Y2RhIrGa2 (Pmc21, No. 26) was studied in DFT-r2SCAN, where its cell volume V equals 227.6 Å³ and its number of formula units Z equals 2.
Pb3STe2 (P3m1, No. 156) was studied in DFT-PBEsol, where its cell volume V (Z = 2) equals 461.9 Å³ and its volume per atom equals 38.49 Å³.
Cu2CdSiO4 (P4mm, No. 99) was studied in rVV10, where its cell volume V (8 atoms) equals 91.26 Å³.
Within DFT-r2SCAN, TbCoC2 (Amm2, No. 38) is found to have a cell volume V (Z = 2) of 96.00 Å³.